We ran DFT-r2SCAN on BaNbO₂N (P4/mmm, No. 123) and found that its volume of the conventional unit cell (Z = 1) is 69.45 Å³.